Simulation summary

DFT-r2SCAN predicts that Ti2Ge3Si in Pmma has a frequency of the highest phonon mode of 337 1/cm, a mean vibrational frequency of 213 1/cm, a first-moment Debye temperature of 410 K, a largest frequency gap in the phonon band structure of 0 1/cm, a zero-point energy (ZPE) of 39.7 meV atom⁻¹ and a specific heat at constant volume at 298 K of 0.398 J/(g K).

DFT-r2SCAN predicts that the strontium tin oxide Sr2Sn3O8 in #12 has a frequency of the highest phonon mode of 643 1/cm, an ωLO,max at Γ of 643 1/cm, a mean vibrational frequency of 336 1/cm, a first-moment Debye temperature of 644 K, a largest frequency gap in the phonon band structure of 0 1/cm and a zero-point energy (ZPE) of 62.5 meV atom⁻¹.

r²SCAN+U predicts that K2VBr2F4 in #69 has a frequency of the highest phonon mode of 655 1/cm, an ωLO,max at Γ of 655 1/cm, a mean vibrational frequency of 203 1/cm, a first-moment Debye temperature of 390 K, a largest frequency gap in the phonon band structure of 181 1/cm and a zero-point energy (ZPE) of 37.8 meV atom⁻¹.

DFT-r2SCAN gives Rb2SrP2O7 in C2/c a frequency of the highest phonon mode of 1204 1/cm, an ωLO,max at Γ of 1204 1/cm, a mean vibrational frequency of 412 1/cm, a first-moment Debye temperature of 790 K, a largest frequency gap in the phonon band structure of 156 1/cm and a zero-point energy (ZPE) of 76.6 meV atom⁻¹.